First-principles data

AuLa3C in C2/m, No. 12 was studied in r²SCAN, where its carbon electric field gradient (Vzz) equals -0.66 ×10²¹ V/m².
Within r²SCAN, WNb2Ta2Ti4 in P-1, No. 2 is found to have a tantalum electric field gradient (Vzz) of 4.29 ×10²¹ V/m², an asymmetry parameter of the electric field gradient at Ta of 0.84, a Ta quadrupolar coupling constant CQ (absolute value) of 329 MHz, a highest zero-field quadrupole resonance frequency of the Ta nuclei of 65.1 MHz, a niobium electric field gradient (Vzz) of -3.58 ×10²¹ V/m² and an asymmetry parameter of the electric field gradient at Nb of 0.25.
Within r²SCAN, RhBiSbO6 in P-31c, No. 163 is found to have an antimony electric field gradient (Vzz) of 5.36 ×10²¹ V/m², an asymmetry parameter of the electric field gradient at Sb of 0.00, a Sb quadrupolar coupling constant CQ (absolute value) of 70.4 MHz, a highest zero-field quadrupole resonance frequency of the Sb nuclei of 21.1 MHz, an oxygen electric field gradient (Vzz) of -10.1 ×10²¹ V/m² and an asymmetry parameter of the electric field gradient at O of 0.14.
Within r²SCAN, Zn2PtSr in Pnma, No. 62 is found to have a strontium electric field gradient (Vzz) of 4.26 ×10²¹ V/m², an asymmetry parameter of the electric field gradient at Sr of 0.90, a Sr quadrupolar coupling constant CQ (absolute value) of 31.4 MHz, a highest zero-field quadrupole resonance frequency of the Sr nuclei of 4.88 MHz, a zinc electric field gradient (Vzz) of 10.1 ×10²¹ V/m² and an asymmetry parameter of the electric field gradient at Zn of 0.48.
Within r²SCAN, Al2AgSc3 in P4/mmm, No. 123 is found to have a silver electric field gradient (Vzz) of 0.51 ×10²¹ V/m², an asymmetry parameter of the electric field gradient at Ag of 0.00, an aluminum electric field gradient (Vzz) of -1.27 ×10²¹ V/m², an asymmetry parameter of the electric field gradient at Al of 0.00, an Al quadrupolar coupling constant CQ (absolute value) of 4.49 MHz and a highest zero-field quadrupole resonance frequency of the Al nuclei of 1.35 MHz.
Re6La4O19 in I23, No. 197 was studied in r²SCAN, where its lanthanum electric field gradient (Vzz) equals 9.58 ×10²¹ V/m², its asymmetry parameter of the electric field gradient at La equals 0.03, its La quadrupolar coupling constant CQ (absolute value) equals 47.7 MHz, its highest zero-field quadrupole resonance frequency of the La nuclei equals 10.2 MHz, its rhenium electric field gradient (Vzz) equals 6.66 ×10²¹ V/m² and its asymmetry parameter of the electric field gradient at Re equals 0.72.
Within r²SCAN, Al2IrRhFe2Ti2 in P-4m2, No. 115 is found to have an aluminum electric field gradient (Vzz) of 0.138 ×10²¹ V/m², an asymmetry parameter of the electric field gradient at Al of 0.88, an Al quadrupolar coupling constant CQ (absolute value) of 0.491 MHz and a highest zero-field quadrupole resonance frequency of the Al nuclei of 0.132 MHz.
KH2PO4 in Fdd2 was studied in r²SCAN, where its potassium electric field gradient (Vzz) equals -1.02 ×10²¹ V/m², its asymmetry parameter of the electric field gradient at K equals 0.84, its K quadrupolar coupling constant CQ (absolute value) equals 1.48 MHz, its highest zero-field quadrupole resonance frequency of the K nuclei equals 0.823 MHz, its hydrogen electric field gradient (Vzz) equals 1.88 ×10²¹ V/m² and its asymmetry parameter of the electric field gradient at H equals 0.13.
Sn3Pd12Ta in P4/mmm, No. 123 was studied in r²SCAN, where its tantalum electric field gradient (Vzz) equals 1.68 ×10²¹ V/m², its asymmetry parameter of the electric field gradient at Ta equals 0.00, its Ta quadrupolar coupling constant CQ (absolute value) equals 129 MHz and its highest zero-field quadrupole resonance frequency of the Ta nuclei equals 27.6 MHz.
BiZn3Sr3 in P63/m, No. 176 was studied in r²SCAN, where its strontium electric field gradient (Vzz) equals 7.39 ×10²¹ V/m², its asymmetry parameter of the electric field gradient at Sr equals 0.54, its Sr quadrupolar coupling constant CQ (absolute value) equals 54.5 MHz, its highest zero-field quadrupole resonance frequency of the Sr nuclei equals 8.86 MHz, its bismuth electric field gradient (Vzz) equals -43.2 ×10²¹ V/m² and its asymmetry parameter of the electric field gradient at Bi equals 0.00.
CdBaSbI in R-3m, No. 166 was studied in r2SCAN+rVV10, where its antimony electric field gradient (Vzz) equals -7.32 ×10²¹ V/m², its asymmetry parameter of the electric field gradient at Sb equals 0.00, its Sb quadrupolar coupling constant CQ (absolute value) equals 96.1 MHz, its highest zero-field quadrupole resonance frequency of the Sb nuclei equals 28.8 MHz, its iodine electric field gradient (Vzz) equals 0.92 ×10²¹ V/m² and its asymmetry parameter of the electric field gradient at I equals 0.00.
Within r²SCAN, La2Pd4Ga3Bi in P-4m2 is found to have a lanthanum electric field gradient (Vzz) of 4.10 ×10²¹ V/m², an asymmetry parameter of the electric field gradient at La of 0.97, a La quadrupolar coupling constant CQ (absolute value) of 20.4 MHz, a highest zero-field quadrupole resonance frequency of the La nuclei of 3.93 MHz, a bismuth electric field gradient (Vzz) of -38.2 ×10²¹ V/m² and an asymmetry parameter of the electric field gradient at Bi of 0.00.
MnMoW2B4 in Pmm2, No. 25 was studied in r²SCAN, where its molybdenum electric field gradient (Vzz) equals 1.93 ×10²¹ V/m², its asymmetry parameter of the electric field gradient at Mo equals 0.80, its Mo quadrupolar coupling constant CQ (absolute value) equals 1.03 MHz, its highest zero-field quadrupole resonance frequency of the Mo nuclei equals 0.280 MHz, its manganese electric field gradient (Vzz) equals -1.57 ×10²¹ V/m² and its asymmetry parameter of the electric field gradient at Mn equals 0.09.
Within r²SCAN, Ca2AuZn4Si3 in P-4m2 is found to have a calcium electric field gradient (Vzz) of -1.04 ×10²¹ V/m², an asymmetry parameter of the electric field gradient at Ca of 0.90, a Ca quadrupolar coupling constant CQ (absolute value) of 1.02 MHz and a highest zero-field quadrupole resonance frequency of the Ca nuclei of 0.200 MHz.
AlGa2Ti2 in Cmc21, No. 36 was studied in r²SCAN, where its aluminum electric field gradient (Vzz) equals -1.58 ×10²¹ V/m², its asymmetry parameter of the electric field gradient at Al equals 0.93, its Al quadrupolar coupling constant CQ (absolute value) equals 5.59 MHz and its highest zero-field quadrupole resonance frequency of the Al nuclei equals 1.50 MHz.
Ni2SbAs3 in Pm was studied in r²SCAN, where its antimony electric field gradient (Vzz) equals 9.66 ×10²¹ V/m², its asymmetry parameter of the electric field gradient at Sb equals 0.92, its Sb quadrupolar coupling constant CQ (absolute value) equals 127 MHz and its highest zero-field quadrupole resonance frequency of the Sb nuclei equals 34.0 MHz.